DFT results

r²SCAN+U+rVV10 run on manganese tin chloride MnSnCl4 (No. 31) finished: sizes of spin moments (with spin-orbit coupling, Mn) = 4.37 μB
r2SCAN run on MnNiPdAl intermetallic (No. 216) finished: site moments (Mn) = 3.87 μB, site moments (Ni) = 0.51 μB, site moments (Pd) = 0.21 μB, site moments (Al) = -0.04 μB
r2SCAN run on calcium tin nitride Ca2SnN2 (No. 64) finished: energy of formation = -0.82 eV/atom
r²SCAN with HSE06 band edges run on silver mercury gallium sulfide AgHg2GaS4 (No. 121), Sr substitutional on Ag (SrAg) finished: transition level above valence band (+1/0) = 1.18 eV, transition level below conduction band (+1/0) = 0.01 eV
PBEsol run on CsRbGeCl4 (No. 107), -1% uniaxial strain along [110] finished: calculated band gap = 1.33 eV
Boltzmann equation in PBEsol run on BiSc(PO4)2 (No. 119), temperature: 300, grain: 20 finished: mean lattice thermal conductivity at 300 K by the Boltzmann equation in PBEsol = 3.12 W/(m K), lattice thermal conductivity in its worst direction at 300 K by the Boltzmann equation in PBEsol = 2.70 W/(m K), ratio of the best direction's lattice thermal conductivity to the worst's at 300 K by the Boltzmann equation in PBEsol = 1.47, mean width of the phonons, as a share of their frequency, at 300 K by the Boltzmann equation in PBEsol = 3.15 %, share of the lattice thermal conductivity that is tunnelling between modes at 300 K by the Boltzmann equation in PBEsol = 12.29 %, mean lattice thermal conductivity in grains of 20 nm at 300 K by the Boltzmann equation in PBEsol = 2.02 W/(m K)
r2SCAN run on scandium iridium oxide ScIr2O6 (No. 162) finished: Neel temperature = 214 K, mean field temperature = 511 K, Curie Weiss temperature = 395 K, magnon bandwidth = 459 meV, fastest magnon speed = 16 km/s, slowest magnon speed = 11 km/s
r2SCAN run on zinc chromate (No. 63) finished: bulk over shear modulus = 1.86, longitudinal sound speed = 5.71 km/s, transverse sound speed = 3.19 km/s, mean sound speed = 3.55 km/s, Debye temperature = 463 K, minimum lattice thermal conductivity = 1.3 W/(m K)